Calculated properties

film of crystalline V₃W on a-ZrO₂, with 7 interfacial O atoms per nm² | DFT-r2SCAN (remark: a learned potential made the glass; this method failed its lab check) | gate electrode EWF 4.090 eV
K₃LaGe₂O₇ (P6₃/mmc) | DFT-r2SCAN | electric field gradient Vzz at La -6.73 ×10²¹ V/m² | quadrupole asymmetry parameter for lanthanum 0.00 | magnitude of e²qQ/h at the La site 33.5 MHz | highest La NQR frequency 7.19 MHz | electric field gradient Vzz at Ge 6.92 ×10²¹ V/m² | quadrupole asymmetry parameter for germanium 0.00
NaCaInF6 (P3) | DFT-PBEsol (remark: doubtful) | hole conductivity effective mass (directional harmonic mean) 5.733 m₀
double perovskite Ba₂ZnUO₆, neutral Zn-on-Ba antisite, 30-atom cell | DFT-r2SCAN | average nearest-neighbor outward relaxation at the defect site -0.002 Å | largest displacement magnitude among host-lattice atoms 0.864 Å
Sn₃Br₂I₄ (P3̄m1) | vdW-DF-cx | theoretical E_gap 1.7 eV
Cs₂Tl₂PtO₆ (C2/m) | r2SCAN shifted to the HSE06 gap | refractive index in the long-wavelength limit 2.25 | high-frequency dielectric constant 5.07 | refractive index at 589 nm 2.41 | long-wavelength birefringence 0.345 | optical anisotropy Δn (589 nm) 0.466 | absorption threshold for vertical transitions at α = 1 μm⁻¹ 2.93 eV
Ge₃C (R3̄m), +1.6% biaxial strain in the (0001) plane | DFT-HSE06 | volume 18 Å³/atom
bixbyite indium oxide, migration of the H interstitial, charge state +1 | DFT-HSE06 | 3D migration barrier 0.81 eV
Ir₂SnP (P2₁/c), 119Sn Mössbauer spectrum | DFT-r2SCAN | Sn Mössbauer isomer shift with respect to CaSnO₃ or SnO₂ 1.61 mm/s | Sn quadrupole splitting -1.33 mm/s | electric field gradient Vzz at Sn 15.9 ×10²¹ V/m² | quadrupole asymmetry parameter for tin 0.15
Rb₅O₂Br (Cmcm) | r2SCAN+rVV10 | nearest-neighbour bond length d(Rb–O) 2.61 Å | nearest-neighbour bond length d(Rb–Br) 3.44 Å
CaPd2Zn3 (P6/mmm) | DFT-r2SCAN | intraband plasma frequency 5.98 eV | rms Fermi velocity ⟨v_F²⟩^(1/2) 7.77 ×10⁵ m/s | ρ0 × λ 11.4 ×10⁻¹⁶ Ω m² | minimum unscreened plasma frequency 5.10 eV | plasma frequency along the direction where it is highest 7.44 eV | electrical resistivity times electron mean free path (ρ·λ) for transport along the best axis 8.45 ×10⁻¹⁶ Ω m²
BaMgB₂O₅ (P2₁/c) | DFT-r2SCAN | Pugh's ratio B/G 2.45 | longitudinal elastic wave velocity (vl) 5.37 km/s | shear wave velocity 2.76 km/s | average speed of sound 3.09 km/s | T_Debye 398 K | minimum phonon thermal conductivity 1.1 W m-1 K-1
Cs₂PdH₄ (P4₂/mnm), (201) slab, outermost layer H, subsurface a half-occupied layer of Cs, H and Pd | r2SCAN+rVV10 | surface relaxation Δz of the outer H atoms (relative to the slab center, outward positive) -0.12 Å
Li₂CeMnS₄ (Imma) | DFT-r2SCAN | ΔEf -1.6 eV atom⁻¹
defect chalcopyrite zinc gallium selenide, Ga vacancy defect, site 2b at 0 0 0.5 | r2SCAN with HSE06 band edges (remark: further charges may be stable) | ZPL energy for electron capture by the +1 charge state 1.53 eV | lattice relaxation energy for electron capture by the +1 charge state 1.35 eV
MnNi₇As₂ (I4/mmm) | DFT-PBEsol | maximum spin polarization of the phonon-limited current over all directions 0.00 % | magnitude of the average transport spin polarization (electron–phonon scattering only) 0.00 % | ρph(300 K) along the most conductive axis 28.80 uOhm cm
VFe₃Si₂ (P3̄m1) | r2SCAN + spin-orbit coupling | V orbital magnetic moment (spin quantization axis along a) -0.001 Bohr magnetons
SrBi₂O₆ (P3̄1m), S dopant on an O site, 1 in 18 | DFT-HSE06 | theoretical largest energy gap near the Fermi level 2.034 eV | theoretical ε(lowest unoccupied) − ε(highest occupied) 2.034 eV [measured: undoped SrBi2O6 (PbSb2O6 type, P-31m): band gap 1.93 eV]
AlTaN2O (P4mm), at 10 GPa | HLE17 | theoretical smallest valence-to-conduction band gap at the same k-point 2.003 eV
Cs₂LiMnBr₆ (P3̄m1) | r2SCAN+U+rVV10 | highest Br NQR frequency 98.2 MHz
barium samarium niobate (Fm3̄m), (111) slab, outermost layer a half-occupied layer of Sm, subsurface Ba, from the bulk band edges | DFT-r2SCAN (remark: 4f levels left out) | E_vac − E_CBM -0.3 eV
tetragonal strontium carbide, holes | r2SCAN + spin-orbit coupling | Seebeck coefficient S at T = 600 K and doping concentration 1e+18 cm⁻³ 805 μV/K | Seebeck coefficient S at T = 600 K and doping concentration 1e+19 cm⁻³ 607 μV/K | Seebeck coefficient S at T = 600 K and doping concentration 1e+20 cm⁻³ 410 μV/K | Seebeck coefficient S at T = 600 K and doping concentration 1e+21 cm⁻³ 223 μV/K
Ti₂ZnGe₃ (Amm2), +1% biaxial strain in the (100) plane | DFT-r2SCAN | lattice parameter along the a axis 3.643 Å | cell length b 3.708 Å | lattice constant c 14.11 Å | theoretical density 6.605 g/cc | ⟨dNN⟩ 2.618 Å | minimum first-shell distance around Ti 2.624 Å
orthorhombic barium fluoride (Pnma) | DFT-r2SCAN | elastic tensor component C44 9.5 GPa | elastic tensor component C55 26.7 GPa | elastic tensor component C66 24.4 GPa